Q: What does HSE06 give for orthorhombic La2Al2O2Se3S in Pmc21, orthorhombic (remark: without LO-TO splitting)?
A: The highest phonon wavenumber at q = 0 (without LO–TO splitting) is 814 cm-1.

Task: estimate the r²SCAN result for TiGaSi in Cmcm (at 12 GPa).
Answer: distance from Ga to its farthest first-shell neighbor 3.030 Å and volume change -7.837 %

Q: What does r2SCAN+U give for trigonal Sr3Fe2IrO9 in P-3m1, trigonal?
A: The 11 component of the elastic stiffness tensor in Voigt notation is 271 GPa, the 12 component of the elastic stiffness tensor in Voigt notation is 105 GPa, the 13 component of the elastic stiffness tensor in Voigt notation is 97.5 GPa, the 33 component of the elastic stiffness tensor in Voigt notation is 272 GPa, the 44 component of the elastic stiffness tensor in Voigt notation is 72.6 GPa and the 14 component of the elastic stiffness tensor in Voigt notation is 8.5 GPa.

Task: estimate the r²SCAN result for tetragonal InVO4 (indium vanadate) in I41/amd, tetragonal.
Answer: average Bader volume of In 11.0 Å^3, average Bader volume of V 7.3 Å^3 and average Bader volume of O 13.8 Å^3

Q: What does GGA-PBEsol give for orthorhombic Pd3Pt9Al4 in Amm2, orthorhombic?
A: The electronic density of states near the Fermi level (within about 0.4 eV) is 0.572 states/eV per atom.

Q: What does r2SCAN + SOC give for hole carriers in TiP-type hafnium phosphide in P63/mmc, hexagonal (remark: The undoped crystal's own electrons and holes change the coefficient by 10 μV/K or more up to 10²¹ per cm³ at 300 K, up to 10²¹ at 600 K and up to 10²¹ at 900 K, and the second set's often at heavier doping and lower temperature too. Those values, of which some even have their sign reversed, hang on the overlap, and on giving electrons and holes the same relaxation time. r2SCAN can close a real gap)?
A: The 300 K Seebeck coefficient when doped to 1e+20 carriers per cubic centimeter is -17 μV/K and the 300 K Seebeck coefficient when doped to 1e+21 carriers per cubic centimeter is -12 μV/K.

Task: estimate the r2SCAN+rVV10 result for orthorhombic Rb2TaI2Br4 in Fmmm, orthorhombic.
Answer: valence-band separation E_v1 − E_v2 within the VBM spin channel 1.53 eV

Task: estimate the SevenNet-0 (machine-learned potential) result for ZnLaSn in I4/mmm.
Answer: C44 13.13 GPa, Poisson's ratio (Hill) 0.346, polycrystalline longitudinal sound velocity 3.392 km/s, polycrystalline shear wave velocity 1.647 km/s and Θ_D (elastic) 184.2 K

Q: What does r2SCAN+rVV10 give for monoclinic KEuVSe4 in P21/m, monoclinic?
A: The E_form is -1.42 eV/atom.

Q: What does HISS give for cubic SrZn2In in F-43m, cubic?
A: The frequency of the lowest Γ-point optical mode (negative values denote imaginary frequencies) is 74.25 cm-1.

Task: estimate the r²SCAN result for monoclinic Zn2(BO3)(OH) in P21, monoclinic (T/K = 300).
Answer: constant-volume heat capacity 2.22 MJ/(m³ K)

Task: estimate the r²SCAN result for RaRhCuH6 in P63/m.
Answer: theoretical E_g (direct) 1.44 eV

Q: What does r2SCAN+rVV10 give for orthorhombic KGd2CuSe4 in Cmcm, orthorhombic (T/K = 300)?
A: The phonon frequency below which 50% of the heat is carried for a grain size of 100 nm is 46 cm-1 and the phonon frequency below which 90% of the heat is carried for a grain size of 100 nm is 108 cm-1.

Task: estimate the HSE06 result for Pb incorporated on Ge or Si sites at the boundary between the Ge layer and the underlying Si(001) (1.69·10¹⁴ at./cm²).
Answer: interfacial segregation energy (Si bulk reference) -0.07 eV, interfacial segregation energy (Ge bulk reference) 0.00 eV, partitioning energy (bulk Ge minus bulk Si) -0.07 eV and shift in the band lineup of Ge with respect to Si -0.02 eV

Task: estimate the r²SCAN result for Sr2CuAl7 in P-4m2.
Answer: bulk elastic modulus 61 GPa

Task: estimate the r²SCAN result for Sc5Zn24 in I-43m.
Answer: lightness in the CIE L*a*b* color space 81, colour parameter a* 2, CIELAB yellow-blue coordinate b* -3 and chroma in the CIE L*a*b* colour space 3

Task: estimate the r²SCAN result for hexagonal Nb2NiGa3 in P63/mmc, hexagonal.
Answer: unscreened Drude plasma energy 2.98 eV, lowest unscreened intraband plasma energy over electric-field directions 2.37 eV, lowest plasmon energy 18.70 eV, absorptance averaged over the solar spectrum in the opaque limit 44 %, daylight transmittance of a 10 nm film 20 % and hyperbolic bandwidth 0.00 eV

Task: estimate the GGA-PBEsol result for rhombohedral MgZn4Se2Te3 in R3m, rhombohedral.
Answer: mean atomic volume 26.5 Å^3/atom

Q: What does r²SCAN give for cubic YbCo4P12 in Im-3, cubic?
A: The P quadrupolar asymmetry parameter η_Q is 0.85.

Task: estimate the r2SCAN with HSE06 band edges result for Hf on the Ti site in triclinic ordered Hf0.25Ti0.75O2 in P-1, triclinic (lattice site 2i, frac. coords [0.22, 0.28, 0.72]) (remark: Its formation energy is below zero at every Fermi level, so either the crystal takes up this defect in bulk, or a competing phase that would limit it isn't listed).
Answer: unpaired-spin count for q = +2 0.00, unpaired-spin count for q = +1 1 and unpaired-spin count for q = 0 0.00

Task: estimate the HSE06 result for a defect pair of B-site Mg and the B vacancy in cubic BN (boron nitride) in F-43m, cubic (remark: Mg_B–v_B(-4) may not be converged; Mg_B–v_B can rearrange into a lower defect).
Answer: transition level ε(3−/4−) measured from the VBM 5.05 eV and transition level ε(3−/4−) measured down from the CBM 0.74 eV

Q: What does a hydrogen-like model (on r2SCAN+rVV10's band mass) give for Cd-site Bi in trigonal Cd3Te2S in P3m1, trigonal (remark: a hydrogen-like estimate)?
A: The donor ionization energy is 0.02 eV and the deepest defect level measured from the nearest band edge is 0.02 eV.

Task: estimate the r2SCAN+U result for monoclinic YMnCrO5 in P21/c, monoclinic.
Answer: V_zz(Y) 4.68 ×10²¹ V/m², Y quadrupolar asymmetry parameter η_Q 0.34, V_zz(Mn) 1.79 ×10²¹ V/m², Mn quadrupolar asymmetry parameter η_Q 0.97, Mn NQCC (absolute value) 14.3 MHz and highest NQR transition frequency for Mn 3.79 MHz

Q: What does r2SCAN+rVV10 shifted to the HSE06 gap give for monoclinic BaPbSn2Se4 in P2/m, monoclinic?
A: The index of refraction at 589 nm along a principal axis tilted 54° from a is 4.54, the index of refraction along b at a wavelength of 589 nm is 4.59 and the refractive index at 589 nm at 35° to the c axis is 4.98.

Q: What does rVV10 give for orthorhombic ZnGe3O4 in Pmm2, orthorhombic?
A: The frequency of the lowest Γ-point optical mode (negative values denote imaginary frequencies) is -147.7 cm-1.

Q: What does r²SCAN give for tetragonal Ru2AlGe in P4/mmm, tetragonal?
A: The V_zz(Ru) is -1.07 ×10²¹ V/m², the Ru quadrupolar asymmetry parameter η_Q is 0.00, the Ru NQCC (absolute value) is 11.8 MHz, the highest NQR transition frequency for Ru is 3.55 MHz, the V_zz(Al) is 0.65 ×10²¹ V/m² and the Al quadrupolar asymmetry parameter η_Q is 0.00.

Task: estimate the r²SCAN result for the (001) surface of Mg2Ni4C in I41/amd (no spin).
Answer: work function 4.02 eV

Task: estimate the r²SCAN result for trigonal LaGaSi in P3m1, trigonal.
Answer: plasma frequency ω_p 2.98 eV, root-mean-square Fermi velocity 5.77 ×10⁵ m/s, λ × ρ_0 33.0 ×10⁻¹⁶ Ω m², smallest principal plasma frequency 2.67 eV, maximum plasma frequency 3.13 eV and ρ_0λ along the best axis 30.9 ×10⁻¹⁶ Ω m²

Q: What does r2SCAN+rVV10 give for orthorhombic TlPb2NpCl8 in Pmmm, orthorhombic?
A: The E_form is -1.73 eV/atom.

Task: estimate the r2SCAN+rVV10 result for glassy La0.32Nb0.28Zr0.28Bi0.12O1.92 (remark: a learned potential made the glass).
Answer: mean Born effective charge (BEC) on bismuth atoms 4.09 e, mean Born effective charge (BEC) on lanthanum atoms 4.36 e, mean Born effective charge (BEC) on niobium atoms 5.67 e, mean Born effective charge (BEC) on oxygen atoms -2.57 e and mean Born effective charge (BEC) on zirconium atoms 5.16 e

Q: What does PBE0 give for a defect pair of Si-site C and Si-site P in alpha-quartz silica in P3221, trigonal?
A: The E_bind (C_{Si}⁰ + P_{Si}⁺ → (C_{Si}–P_{Si})⁺, isolated defects minus complex) is 0.40 eV.

Q: What does HSE06+BSE give for cubic La3LuAl4O12 in Im-3m, cubic?
A: The real part of the complex refractive index at 589 nm with excitonic effects is 2.152.